HgZnSe2 in R3m / r²SCAN+rVV10 / elastic shear modulus 19 GPa / Young's modulus of elasticity 51 GPa
ThIrGa in P6̄2m / r²SCAN (remark: metallic, and in good metals electrons carry most of the heat) / bulk/shear modulus ratio 2.90 / longitudinal acoustic velocity 3.93 km s⁻¹ / transverse speed of sound 1.91 km s⁻¹ / average speed of sound 2.15 km s⁻¹ / Debye temperature 233 K / amorphous limit of the lattice thermal conductivity 0.57 W/(m·K)